{"formula": "K2SI3Br3", "sg": "Fmm2", "xc": "DFT-PBEsol", "unit-cell volume (36 atoms) [Å³]": 1202}
{"formula": "Sn4Co", "sg": "Ccce", "xc": "DFT-PBEsol", "unit-cell volume (20 atoms) [Å³]": 432.3, "volume per atom [Å³]": 21.62}
{"formula": "In2BiSe", "sg": "R-3m", "xc": "rev-vdW-DF2", "unit-cell volume (hexagonal axes) [Å³]": 347.6, "number of formula units Z": 3, "volume per atom [Å³]": 28.97}
{"formula": "GeBiSbTe4", "sg": "I-4m2", "xc": "PET-OMAD-S (machine-learned potential)", "unit-cell volume (Z = 2) [Å³]": 438.5}
{"formula": "TiIr3O8", "sg": "R-3", "xc": "DFT (LDA)", "unit-cell volume (hexagonal axes) [Å³]": 340.3, "number of atoms in the cell": 36}
{"formula": "Sc2AgAsTe2", "sg": "P-3m1", "xc": "DFT (r2SCAN)", "unit-cell volume (Z = 1) [Å³]": 147.2}
{"formula": "sphalerite-type CdSe", "xc": "PET-MAD-S 1.6 (machine-learned potential)", "unit-cell volume [Å³]": 230.8, "number of formula units Z": 4}
{"formula": "Sn2CdMgSe4", "sg": "Cmmm", "xc": "SevenNet-l3i5 (machine-learned potential)", "unit-cell volume (16 atoms) [Å³]": 399.4}
{"formula": "Zn4Rh4MgLi3", "sg": "Cm", "xc": "r2SCAN+SOC", "unit-cell volume [Å³]": 322.0, "number of atoms in the cell": 24}
{"formula": "LaLu2AlO6", "sg": "Pmn21", "xc": "hybrid DFT (HSE06)", "unit-cell volume [Å³]": 266.4, "number of formula units Z": 2, "volume per atom [Å³]": 13.32}
{"formula": "ThMgI4Br2", "sg": "C2/m", "xc": "rVV10", "unit-cell volume [Å³]": 633.6, "number of atoms in the cell": 16, "volume per atom [Å³]": 39.60}
{"formula": "ZnZr2", "sg": "I4/mmm", "xc": "vdW-DF-cx", "unit-cell volume [Å³]": 118.7, "number of formula units Z": 2}
{"formula": "VEuO4", "sg": "I4_1/amd", "xc": "revPBE", "unit-cell volume (Z = 4) [Å³]": 355.0, "volume per atom [Å³]": 14.79}
{"formula": "pyroxmangite (MnSiO3)", "xc": "r2SCAN+U", "unit-cell volume (Z = 14) [Å³]": 811.3}
{"formula": "Co2AgSn4", "sg": "C2/m", "xc": "DFT-PBEsol", "unit-cell volume (Z = 2) [Å³]": 267.6}
{"formula": "Cd14TiSe16", "sg": "P-421m", "xc": "r2SCAN+rVV10", "unit-cell volume (Z = 2) [Å³]": 1759, "volume per atom [Å³]": 28.37}
{"formula": "TiInO3", "sg": "P-31m", "xc": "DFT (r2SCAN)", "unit-cell volume [Å³]": 155.7, "number of formula units Z": 2}
{"formula": "GeSi7", "sg": "P1", "xc": "DFT (r2SCAN)", "unit-cell volume [Å³]": 654.1, "number of formula units Z": 4}
{"formula": "Co3Cu3Ni2", "sg": "P-6m2", "xc": "EAM (force field)", "unit-cell volume [Å³]": 100.4, "number of atoms in the cell": 8}
{"formula": "Bi4GaIn3", "sg": "I-42m", "xc": "PET-OMAD-S (machine-learned potential)", "unit-cell volume [Å³]": 580.5, "number of atoms in the cell": 16}
{"formula": "Co9Si4B2", "sg": "I-42m", "xc": "DFT (r2SCAN)", "unit-cell volume [Å³]": 298.5, "number of atoms in the cell": 30}
{"formula": "chalcopyrite AlCuSe2", "sg": "I-42d", "xc": "DFT-PBE", "unit-cell volume [Å³]": 355.7, "number of atoms in the cell": 16}
{"formula": "NiSrSeO6", "sg": "P312", "xc": "hybrid DFT (HSE06)", "unit-cell volume [Å³]": 109.8, "number of atoms in the cell": 9}
{"formula": "Mn3V", "sg": "Immm", "xc": "DFT (r2SCAN)", "unit-cell volume [Å³]": 113.8, "number of atoms in the cell": 8}
{"formula": "Al2SrPo4", "sg": "I422", "xc": "DFT (r2SCAN)", "unit-cell volume (Z = 2) [Å³]": 511.9}
{"formula": "Na", "sg": "Im-3m", "xc": "revPBE", "unit-cell volume [Å³]": 76.86, "number of atoms in the cell": 2, "volume per atom [Å³]": 38.43}
{"formula": "Fr2CuCl5", "sg": "P4/mmm", "xc": "DFT (r2SCAN)", "unit-cell volume [Å³]": 276.5, "number of atoms in the cell": 8}
{"formula": "AlGaP2", "sg": "R-3m", "xc": "DFT-PBEsol", "unit-cell volume (hexagonal axes, 24 atoms) [Å³]": 493.5, "volume per atom [Å³]": 20.56}
{"formula": "Zn2FeTi", "sg": "F-43m", "xc": "DFT (r2SCAN)", "unit-cell volume (16 atoms) [Å³]": 221.9, "volume per atom [Å³]": 13.87}
{"formula": "SnCoSc", "sg": "Fmmm", "xc": "DFT-PBE", "unit-cell volume [Å³]": 432.4, "number of formula units Z": 8}
{"formula": "In6TeSe2S3", "sg": "Cm", "xc": "PET-MAD-S 1.6+D3(BJ) (machine-learned potential)", "unit-cell volume (24 atoms) [Å³]": 691.3}
{"formula": "CuIr2Ta", "sg": "I4/mmm", "xc": "hybrid DFT (HSE06)", "unit-cell volume [Å³]": 115.2, "number of formula units Z": 2}